DFT results

GGA-PBEsol predicts that Mg₂Be₂ZnTe₅ (R3m) has a unit cell volume (hexagonal axes) of 669.2 Å³ and a number of formula units Z of 3.